First-principles data

| crystal | space group | case | method | remark | cleavage energy [J/m²] |
|---|---|---|---|---|---|
| 1T-CrTe2 | - | sheet, 2 layers | rVV10 | - | 0.6 |
| Pt3Se4Te2 | P3m1, no. 156 | sheet, 1 layer | vdW-DF-cx | - | 0.6 |
| SnGeBi4Te8 | Cm | sheet, 1 layer | PBE+D3(BJ) | - | 0.5 |
| Nb2WMoS8 | Cm, no. 8 | sheet, 2 layers | PBE+D3(BJ) | - | 0.6 |
| GeIn2Te4 | R-3m, no. 166 | sheet, 2 layers | r²SCAN+rVV10 | - | 0.3 |
| rhombohedral Bi2Se3 | R-3m | sheet, 3 layers | PBE+D3(BJ) | - | 0.4 |
| WSTe | P-3m1, no. 164 | sheet, 5 layers | PBE+D3(BJ) | - | 0.6 |
| SnO | Pmn21, no. 31 | sheet, 2 layers | PET-MAD-S 1.6+D3(BJ) (machine-learned potential) | - | 0.3 |
| In2TeSe | P63mc, no. 186 | sheet, 3 layers | SevenNet-l3i5+D3(BJ) (machine-learned potential) | - | 0.3 |
| tungstenite (WS2) | P63/mmc, no. 194 | sheet, 1 layer | LDA | - | 0.3 |
| YCI | C2/m, no. 12 | sheet, 2 layers | PBE+D3(BJ) | - | 0.3 |
| Sb2STe2 | R3m, no. 160 | sheet, 3 layers | SevenNet-l3i5+D3(BJ) (machine-learned potential) | - | 0.5 |
| WMoSe4 | Pmmn, no. 59 | sheet, 2 layers | PET-MAD-S 1.6+D3(BJ) (machine-learned potential) | - | 0.5 |
| MoSSe | P3m1 | sheet, 1 layer | PET-OMat-S+D3(BJ) (machine-learned potential) | - | 0.5 |
| TaMo3Se8 | Cm, no. 8 | sheet, 2 layers | r²SCAN+D3(BJ) | - | 0.5 |
| Al2SeS | R3m, no. 160 | sheet, 1 layer | PBEsol+D3 | - | 0.3 |
| SbBr3 | C2/m, no. 12 | sheet, 1 layer | PET-OMat-S+D3(BJ) (machine-learned potential) | - | 0.2 |
| Ga2TeSe | P63mc, no. 186 | sheet, 2 layers | PBE+D3(BJ) | - | 0.3 |
| Ge2SbBiSe5 | P3m1, no. 156 | sheet, 1 layer | LDA | - | 0.3 |
| Sn3GeS8 | P2/m, no. 10 | sheet, 2 layers | r²SCAN+D3(BJ) | - | 0.3 |
| As2O3 | P21/c | sheet, 2 layers | PET-OMAD-S+D3(BJ) (machine-learned potential) | doubtful | 0.5 |
| GeP | C2/m, no. 12 | sheet, 2 layers | MACE-MPA-0+D3(BJ) (machine-learned potential) | - | 0.6 |
| SnSSe | P3m1 | sheet, 5 layers | PET-OMat-S+D3(BJ) (machine-learned potential) | - | 0.4 |
| In2SeS | Cm, no. 8 | sheet, 2 layers | PBE+D3(BJ) | - | 0.5 |
| VSnSe4 | C2/m | sheet, 1 layer | PBE+D3(BJ) | - | 0.5 |
| WSSe | P-3m1, no. 164 | sheet, 2 layers | r²SCAN+D3(BJ) | - | 0.5 |
| 1T-NbS2 | - | sheet, 3 layers | PBE+D3(BJ) | - | 0.6 |
| TiS2 | P63/mmc, no. 194 | sheet, 3 layers | LDA | - | 0.4 |
| Sb2S3 | C2/m, no. 12 | sheet, 2 layers | PBE+D3(BJ) | - | 0.3 |
| TiSSe | P3m1, no. 156 | sheet, 1 layer | PBE+D3(BJ) | - | 0.5 |
| SnGeSb4Se8 | Cm, no. 8 | sheet, 1 layer | PET-OMAD-S+D3(BJ) (machine-learned potential) | - | 0.7 |
| Sn4Se5S3 | Cm, no. 8 | sheet, 1 layer | PET-MAD-S 1.6+D3(BJ) (machine-learned potential) | - | 0.3 |